DFT results

| formula | symmetry | functional | total magnetic moment per formula unit [μB] |
|---|---|---|---|
| SrEuCdO2Cl2 | No. 8 | r2SCAN | 6.99 |
| MgPdGa | Pnma | r2SCAN | 0.00 |